| compound | symmetry | system | method | remark | result |
|---|---|---|---|---|---|
| MoSeTe on WSeS | - | - | HSE06 with r²SCAN's spin-orbit shift | - | theoretical lower sheet's gap 1.904 eV; theoretical upper sheet's gap 1.592 eV |
| MoReS4 | Pc | sheet, 2 layers | rev-vdW-DF2 | - | cleavage energy 0.4 J/m2 |
| Tl2UZr2Se6 | C2/m | - | r²SCAN+rVV10 | - | nearest neighbours (Zr–Se) 2.73 Å; nearest neighbours (U–Se) 2.88 Å; nearest neighbours (Tl–Se) 3.22 Å |
| wolframite-type manganese molybdate | - | - | r2SCAN | in its own antiferromagnetic order | net magnetic moment 0.0 μB/atom |
| Cd3HgSe4 | P-43m | - | PET-MAD-S 1.6 (machine-learned potential) | - | formation energy -0.6 eV/atom |
| NiIn(BO3)2 | P-1 | - | r²SCAN+U | - | volume 9 Å³/atom |
| CaSc5S6 | C2/m | - | r2SCAN | - | plasma frequency 4.40 eV; rms Fermi velocity 5.52 ×10⁵ m/s; resistivity times mean free path 15.0 ×10⁻¹⁶ Ω m²; lowest plasma frequency 3.78 eV; highest plasma frequency 4.94 eV; resistivity times mean free path along best axis 12.2 ×10⁻¹⁶ Ω m² |
| K2RhTe3O12 | R-3m | - | HSE06 | - | sizes of the largest moments within atomic spheres (Rh) 0.57 μB |